Computed values

We ran r2SCAN on B₂Fe₅Ge (space group I4/mcm) and found that its net moment per formula unit is 11.66 μB.

When CoPt₇ (space group I4/mmm) is calculated with WC (remark: not the ground state), the net moment per formula unit is 0.00 μB.

We ran r2SCAN+rVV10 on CuFrGdS₃ (space group Cmcm) and found that its net moment per formula unit is 6.0 μB.

When BaFeO3 (space group R3m) is calculated with r2SCAN, the net moment per formula unit is 0.00 μB.